Calculations on a carbon substitutional on silicon next to hydrogen in an interstitial position in beta-N<sub>4</sub>Si<sub>3</sub> with hybrid DFT (HSE06) (remark: C_Si(-4) can rearrange into a lower defect; some electrons of C_Si(-4) may be the host's own; C_Si(-4) may not be converged) yield a complex binding energy (positive = bound) for n-type limit, E<sub>F</sub> = E<sub>c</sub> of 0.57 eV.

With hybrid DFT (HSE06), we obtain for an aluminum substitutional on silicon next to an aluminum substitutional on silicon in hafnon (HfO<sub>4</sub>Si) (remark: the host may rearrange around Al_Si–Al_Si(+2)) a complex binding energy (positive = bound) for Al<sub>Si</sub><sup>+</sup> + Al<sub>Si</sub><sup>+</sup> → (Al<sub>Si</sub>–Al<sub>Si</sub>)<sup>2+</sup> of 0.91 eV.

With DFT (r2SCAN), we obtain for a substitutional boron atom next to a substitutional carbon atom in diamond cubic Si a complex binding energy (positive = bound) for B<sub>Si</sub><sup>-</sup> + C<sub>Si</sub><sup>0</sup> → (B<sub>Si</sub>–C<sub>Si</sub>)<sup>-</sup> of -0.75 eV.

With PBE0, we obtain for Ge on In's site next to Mg on In's site in bixbyite In2O3 (Ia-3) a complex binding energy (positive = bound) for Ge<sub>In</sub><sup>+</sup> + Mg<sub>In</sub><sup>0</sup> → (Ge<sub>In</sub>–Mg<sub>In</sub>)<sup>+</sup> of 0.19 eV and a complex binding energy (positive = bound) for Ge<sub>In</sub><sup>+</sup> + Mg<sub>In</sub><sup>-</sup> → (Ge<sub>In</sub>–Mg<sub>In</sub>)<sup>0</sup> of 0.40 eV.

With hybrid DFT (HSE06), we obtain for an arsenic substitutional on nitrogen next to a magnesium substitutional on gallium in wurtzite GaN (remark: As_N–Mg_Ga can rearrange into a lower defect) a complex binding energy (positive = bound) for As<sub>N</sub><sup>+</sup> + Mg<sub>Ga</sub><sup>-</sup> → (As<sub>N</sub>–Mg<sub>Ga</sub>)<sup>0</sup> of 0.73 eV and a complex binding energy (positive = bound) for As<sub>N</sub><sup>0</sup> + Mg<sub>Ga</sub><sup>-</sup> → (As<sub>N</sub>–Mg<sub>Ga</sub>)<sup>-</sup> of -0.17 eV.

With hybrid DFT (HSE06), we obtain for a fluorine substitutional on oxygen next to hydrogen in an interstitial position in polar orthorhombic HfO<sub>2</sub> (Pca2<sub>1</sub>) a complex binding energy (positive = bound) for Fermi level at the host's own trapped hole's level of -0.10 eV, a complex binding energy (positive = bound) for E<sub>F</sub> = E<sub>v</sub> + E<sub>g</sub>/2 of -0.10 eV and a complex binding energy (positive = bound) for neutral pair from neutral constituents of 3.39 eV.

With hybrid DFT (HSE06), we obtain for a vacant germanium site next to hydrogen in an interstitial position in rutile GeO<sub>2</sub> (remark: the host may rearrange around v_Ge–H_i(0); v_Ge–H_i can rearrange into a lower defect; the host may rearrange around v_Ge(-1); v_Ge can rearrange into a lower defect) a complex binding energy (positive = bound) for Va<sub>Ge</sub><sup>-</sup> + H<sub>i</sub><sup>+</sup> → (Va<sub>Ge</sub>–H<sub>i</sub>)<sup>0</sup> of 2.39 eV.

With hybrid DFT (HSE06), we obtain for a boron substitutional on gallium next to a selenium substitutional on arsenic in zinc blende AsGa a complex binding energy (positive = bound) for B<sub>Ga</sub><sup>0</sup> + Se<sub>As</sub><sup>+</sup> → (B<sub>Ga</sub>–Se<sub>As</sub>)<sup>+</sup> of -0.24 eV.

Calculations on a carbon substitutional on aluminum next to a carbon substitutional on aluminum in α-Al<sub>2</sub>O<sub>3</sub> with DFT (r2SCAN) yield a complex binding energy (positive = bound) for C<sub>Al</sub><sup>2+</sup> + C<sub>Al</sub><sup>2+</sup> → (C<sub>Al</sub>–C<sub>Al</sub>)<sup>4+</sup> of 0.52 eV, a complex binding energy (positive = bound) for C<sub>Al</sub><sup>+</sup> + C<sub>Al</sub><sup>2+</sup> → (C<sub>Al</sub>–C<sub>Al</sub>)<sup>3+</sup> of 1.12 eV, a complex binding energy (positive = bound) for C<sub>Al</sub><sup>+</sup> + C<sub>Al</sub><sup>+</sup> → (C<sub>Al</sub>–C<sub>Al</sub>)<sup>2+</sup> of 1.45 eV and a complex binding energy (positive = bound) for C<sub>Al</sub><sup>-</sup> + C<sub>Al</sub><sup>-</sup> → (C<sub>Al</sub>–C<sub>Al</sub>)<sup>2-</sup> of 4.51 eV.

Calculations on a lithium substitutional on aluminum next to hydrogen in an interstitial position in wurtzite AlN (P6<sub>3</sub>mc) with DFT (r2SCAN) yield a complex binding energy (positive = bound) for Li<sub>Al</sub><sup>0</sup> + H<sub>i</sub><sup>+</sup> → (Li<sub>Al</sub>–H<sub>i</sub>)<sup>+</sup> of 1.43 eV, a complex binding energy (positive = bound) for Li<sub>Al</sub><sup>-</sup> + H<sub>i</sub><sup>+</sup> → (Li<sub>Al</sub>–H<sub>i</sub>)<sup>0</sup> of 1.97 eV, a complex binding energy (positive = bound) for Li<sub>Al</sub><sup>2-</sup> + H<sub>i</sub><sup>+</sup> → (Li<sub>Al</sub>–H<sub>i</sub>)<sup>-</sup> of 2.73 eV and a complex binding energy (positive = bound) for Li<sub>Al</sub><sup>2-</sup> + H<sub>i</sub><sup>-</sup> → (Li<sub>Al</sub>–H<sub>i</sub>)<sup>3-</sup> of -0.85 eV.

Calculations on a phosphorus substitutional on sulfur next to a vacant molybdenum site in 2H-MoS<sub>2</sub> (P6<sub>3</sub>/mmc) with hybrid DFT (HSE06) (remark: P_S–v_Mo(-1) can rearrange into a lower defect; P_S–v_Mo can rearrange into a lower defect) yield a complex binding energy (positive = bound) for P<sub>S</sub><sup>-</sup> + Va<sub>Mo</sub><sup>0</sup> → (P<sub>S</sub>–Va<sub>Mo</sub>)<sup>-</sup> of 1.43 eV.

Calculations on P on Si's site next to a vacancy of O in α-quartz SiO2 (P3221) with hybrid DFT (HSE06) (remark: P_Si–v_O(+3) may not be converged) yield a complex binding energy (positive = bound) for P<sub>Si</sub><sup>+</sup> + Va<sub>O</sub><sup>2+</sup> → (P<sub>Si</sub>–Va<sub>O</sub>)<sup>3+</sup> of -2.20 eV.

Calculations on a germanium substitutional on gallium next to a vacant gallium site in monoclinic Ga<sub>2</sub>O<sub>3</sub> with hybrid DFT (HSE06) (remark: the host may rearrange around v_Ga(-2); v_Ga can rearrange into a lower defect) yield a complex binding energy (positive = bound) for E<sub>F</sub> = E<sub>v</sub> + E<sub>g</sub>/2 of 1.73 eV.

Calculations on an arsenic substitutional on silicon next to a boron substitutional on silicon in 4H-CSi with hybrid DFT (HSE06) yield a complex binding energy (positive = bound) for p-type limit, E<sub>F</sub> = E<sub>v</sub> of 0.27 eV, a complex binding energy (positive = bound) for E<sub>F</sub> = E<sub>v</sub> + E<sub>g</sub>/2 of 0.57 eV, a complex binding energy (positive = bound) for n-type limit, E<sub>F</sub> = E<sub>c</sub> of 0.57 eV and a complex binding energy (positive = bound) for neutral pair from neutral constituents of 3.41 eV.

With hybrid DFT (HSE06), we obtain for a silicon substitutional on yttrium next to a native oxygen interstitial in cubic O<sub>3</sub>Y<sub>2</sub> (Ia-3) a complex binding energy (positive = bound) for Si<sub>Y</sub><sup>+</sup> + O<sub>i</sub><sup>0</sup> → (Si<sub>Y</sub>–O<sub>i</sub>)<sup>+</sup> of 0.51 eV, a complex binding energy (positive = bound) for Si<sub>Y</sub><sup>+</sup> + O<sub>i</sub><sup>2-</sup> → (Si<sub>Y</sub>–O<sub>i</sub>)<sup>-</sup> of 1.02 eV and a complex binding energy (positive = bound) for Si<sub>Y</sub><sup>-</sup> + O<sub>i</sub><sup>2-</sup> → (Si<sub>Y</sub>–O<sub>i</sub>)<sup>3-</sup> of -0.20 eV.

Calculations on a calcium substitutional on zirconium next to a calcium substitutional on zirconium in m-O<sub>2</sub>Zr with hybrid DFT (HSE06) (remark: the host may rearrange around Ca_Zr–Ca_Zr(-1); the host may rearrange around Ca_Zr(0)) yield a complex binding energy (positive = bound) for Ca<sub>Zr</sub><sup>-</sup> + Ca<sub>Zr</sub><sup>0</sup> → (Ca<sub>Zr</sub>–Ca<sub>Zr</sub>)<sup>-</sup> of 1.12 eV.

With hybrid DFT (HSE06), we obtain for a phosphorus substitutional on germanium next to a phosphorus substitutional on germanium in zinc blende Si<sub>0.5</sub>Ge<sub>0.5</sub> (atomically ordered alloy) (remark: P_Ge–P_Ge can rearrange into a lower defect) a complex binding energy (positive = bound) for p-type limit, E<sub>F</sub> = E<sub>v</sub> of -0.33 eV and a complex binding energy (positive = bound) for E<sub>F</sub> = E<sub>v</sub> + E<sub>g</sub>/2 of -0.33 eV.

Calculations on a nitrogen substitutional on oxygen next to a tin substitutional on zinc in wurtzite OZn (P6<sub>3</sub>mc) with hybrid DFT (HSE06) yield a complex binding energy (positive = bound) for E<sub>F</sub> = E<sub>v</sub> + E<sub>g</sub>/2 of 1.81 eV, a complex binding energy (positive = bound) for n-type limit, E<sub>F</sub> = E<sub>c</sub> of 1.72 eV and a complex binding energy (positive = bound) for neutral pair from neutral constituents of 2.85 eV.

Calculations on Si on Ga's site next to Sn on In's site in InGaZnO4 (P2/m) (an ordered alloy) with PBE0 yield a complex binding energy (positive = bound) for Si<sub>Ga</sub><sup>+</sup> + Sn<sub>In</sub><sup>+</sup> → (Si<sub>Ga</sub>–Sn<sub>In</sub>)<sup>2+</sup> of -0.38 eV.

With DFT (r2SCAN), we obtain for a tin substitutional on indium next to a vacant phosphorus site in zinc blende InP (F-43m) a complex binding energy (positive = bound) for Sn<sub>In</sub><sup>+</sup> + Va<sub>P</sub><sup>+</sup> → (Sn<sub>In</sub>–Va<sub>P</sub>)<sup>2+</sup> of 0.16 eV and a complex binding energy (positive = bound) for Sn<sub>In</sub><sup>+</sup> + Va<sub>P</sub><sup>-</sup> → (Sn<sub>In</sub>–Va<sub>P</sub>)<sup>0</sup> of 0.71 eV.

Calculations on a fluorine substitutional on oxygen next to a native oxygen interstitial in hexagonal La<sub>2</sub>O<sub>3</sub> (P-3m1) with hybrid DFT (HSE06) (remark: F_O–O_i(-1) has rearranged away from the named sites) yield a complex binding energy (positive = bound) for F<sub>O</sub><sup>+</sup> + O<sub>i</sub><sup>2-</sup> → (F<sub>O</sub>–O<sub>i</sub>)<sup>-</sup> of 1.17 eV.

With PBE0, we obtain for Mg on B's site next to S on N's site in BN (F-43m) a complex binding energy (positive = bound) for Mg<sub>B</sub><sup>0</sup> + S<sub>N</sub><sup>+</sup> → (Mg<sub>B</sub>–S<sub>N</sub>)<sup>+</sup> of -0.23 eV and a complex binding energy (positive = bound) for Mg<sub>B</sub><sup>-</sup> + S<sub>N</sub><sup>+</sup> → (Mg<sub>B</sub>–S<sub>N</sub>)<sup>0</sup> of 0.11 eV.